compound & symmetry & method & result \\
\hline
half-Heusler DyNiBi & - & r2SCAN & elastic shear modulus 56.1 GPa; Young's modulus 139 GPa; lateral contraction ratio ν 0.24; volumetric mass density 10.8 g/cc; bulk modulus B 90.1 GPa; elastic anisotropy index Aᵁ 0.23 \\
LaAg(SO4)2 & P-3m1 & r2SCAN & elastic shear modulus 10.8 GPa; Young's modulus 30.8 GPa; lateral contraction ratio ν 0.42; volumetric mass density 4.04 g/cc; bulk modulus B 63.2 GPa; elastic anisotropy index Aᵁ 2.9 \\
tetragonal HfTa7Ge8As7Se & P4mm & r2SCAN & elastic shear modulus 100 GPa; Young's modulus 245 GPa \\
MnFe3Rh12 & P4/mmm & r2SCAN & elastic shear modulus 115 GPa; Young's modulus 298 GPa; lateral contraction ratio ν 0.29; volumetric mass density 11.2 g/cc; bulk modulus B 236 GPa; elastic anisotropy index Aᵁ 0.89 \\
Sc3TiNi8 & R3m & r2SCAN & elastic shear modulus 78.6 GPa; Young's modulus 204 GPa; lateral contraction ratio ν 0.30; volumetric mass density 6.89 g/cc; bulk modulus B 166 GPa; elastic anisotropy index Aᵁ 0.23 \\
orthorhombic Ti2Ge3Si & C2221 & r2SCAN & elastic shear modulus 99 GPa; Young's modulus 237 GPa \\
orthorhombic Y4Mg2C & Cmmm & r2SCAN & elastic shear modulus 41.5 GPa; Young's modulus 99.9 GPa; lateral contraction ratio ν 0.20; volumetric mass density 3.82 g/cc; bulk modulus B 55.7 GPa; elastic anisotropy index Aᵁ 0.33 \\
C16H10BrNO2 & P-1 & r2SCAN+rVV10 & elastic shear modulus 5.3 GPa; Young's modulus 13.7 GPa; lateral contraction ratio ν 0.30; volumetric mass density 1.70 g/cc; bulk modulus B 10.2 GPa; elastic anisotropy index Aᵁ 3.4 \\